DFT results

At the r2SCAN level, CaNi4Ge2 (space group P42/mnm) shows a hyperbolic bandwidth of 0.00 eV and an average imaginary part of the interband relative permittivity (800–2500 nm) of 40. At the r²SCAN+rVV10 level, tetragonal FeGa<sub>3</sub> (101) with a monoclinic CuAl (11-2) overlayer (remark: this method failed a lab check: work of separation) shows a work per unit area to separate the interface into two free surfaces of 2.92 J/m^2.